Computed values

Br10Ce2CsLa (I4/mmm) / r2SCAN+U (remark: the magnetic order is undecided) / highest magnetic moment on any atom: 1.00 Bohr magnetons / μ_0M_s: 0.05 T / FM stabilisation energy against the most favourable competing order: 0.0 meV per magnetic atom
4H-SiC:Al ([Al] = 10^20.28 cm⁻³, growth temperature 2200 °C, anion share 1) / HSE06 with charged-cell correction / acceptor depth: 0.213 eV
NZr (P-3m1) / PBEsol / lattice parameter a: 3.166 Å / c lattice constant: 5.648 Å
FeNaO2 (Pna21), transition: Néel / r2SCAN fit to orders, mean field / Néel temperature in the mean-field approximation from a fit to the energies of magnetic configurations: 1671 K
RbBe2CN3 (Amm2) / HSE06 / calculated bandgap energy: 2.72 eV
BaKLu3O6 (C2) / HSE06 / calculated bandgap energy: 5.30 eV
B4CeIr4 (P42/n) / r²SCAN / calculated density: 13.58 g/cm³ / electronic DOS g(EF): 0.72 per eV per atom
B2Be3Pd (Imm2) / r²SCAN / calculated density: 5.09 g/cm³ / atomisation energy per atom: 4.57 eV atom⁻¹ / electronic DOS g(EF): 0.03 per eV per atom